Simulation summary

| crystal | symmetry | method | result |
|---|---|---|---|
| TiAlNb2O8 | C222 | vdW-DF2 | conventional cell volume (Z = 2) 306.1 Å³ |
| CsCl-type ZrOs | - | LDA | conventional cell volume (2 atoms) 33.56 Å³ |